Computed values

- GaP: PBE0 static relative permittivity 11; vs experimental value: static permittivity 11.11 (zinc blende, 300 K)
- La3NiGaS7 in P63: r2SCAN and HSE06 static relative permittivity 16
- Cs4CdSb2Cl12 in R-3m: r2SCAN and r2SCAN+rVV10 static relative permittivity 8
- SbS2 in C2/m: r2SCAN and r2SCAN+rVV10 static relative permittivity 127
- RbCaSb in P4/nmm: r2SCAN and r2SCAN+rVV10 static relative permittivity 10
- BaSr3Au2O4I2 in Cm: GGA-PBEsol static relative permittivity 9
- Na2W2O7 in Cmce: HSE06+D3 (remark: D3 may have made this false) static relative permittivity 8; vs experimental value: static permittivity 8.1 (ceramic, microwave frequency)
- chalcopyrite AgAlSe2 in I-42d, +2% uniaxial strain along [100], other dimensions held: GGA-PBEsol (remark: doubtful) static relative permittivity 10
- orthorhombic CsH2AsO4: r²SCAN static relative permittivity 6; vs experimental value: CsH2AsO4 (I-42d): static permittivity 29 (single crystal, along c, unclamped)
- AgCrSe2 in R3m: r2SCAN and HSE06 static relative permittivity 21
- C12H18BaN8O10 in C2: r2SCAN and r2SCAN+rVV10 static relative permittivity 5
- Sr3P6O6N8 in P-3: r²SCAN static relative permittivity 12
- C-type FeP3O9: r2SCAN+U and HSE06 static relative permittivity 7
- Ce(CO3)F in P-62c: r2SCAN+U and HSE06 static relative permittivity 12
- SrMgP2O7 in P21/c: r²SCAN static relative permittivity 7
- Fe2SeS in P4mm: r2SCAN+rVV10 and HSE06 static relative permittivity 12
- Na2GeMoN4 in I-4: GGA-PBEsol static relative permittivity 13
- BaAgAuSnSe4 in C2: r2SCAN and r2SCAN+rVV10 static relative permittivity 12
- La4N2S3 in Pnnm: r²SCAN static relative permittivity 19
- LaBS3 in Pna21: r²SCAN static relative permittivity 14
- GaVO4 in Pa-3: r²SCAN static relative permittivity 6
- Li2MgCl2Br2 in Cmmm: GGA-PBEsol static relative permittivity 11
- wurtzite BP in P63mc: r²SCAN static relative permittivity 9; vs experimental value: BP (phase not stated): static permittivity 11 (zero frequency)
- ZnTa2O6 in P42/mnm: r2SCAN+D3(BJ)-ATM static relative permittivity 38; vs experimental value: ZnTa2O6 (Pbcn): static permittivity 38 (ceramic, microwave frequency)
- SrCaPb2O6 in Pmc21: r²SCAN (remark: doubtful) static relative permittivity 29
- Y6ZnSi2S14 in P3: r²SCAN static relative permittivity 18
- antifluorite Ca2Si: r²SCAN static relative permittivity 16
- La2YLu3O9 in P3m1: r2SCAN+D3(BJ) static relative permittivity 21
- KNa2BN2 in I4/mmm: r²SCAN static relative permittivity 9
- CaC2 in I4/mmm: GGA-PBEsol static relative permittivity 10
- C7H5KO5S in P-1: r2SCAN and r2SCAN+rVV10 static relative permittivity 4
- B3 BeSe, biaxially strained by +0.5% in the (001) plane: DFT-LDA static relative permittivity 8